DFT results

## GaBr3Cl6 (No. 155)
DFT-HSE06 results
computed direct gap E_g^dir: 2.80 eV

## α-TiNBr
DFT (LDA) results
total magnetic moment per atom: 0.00 Bohr magnetons per atom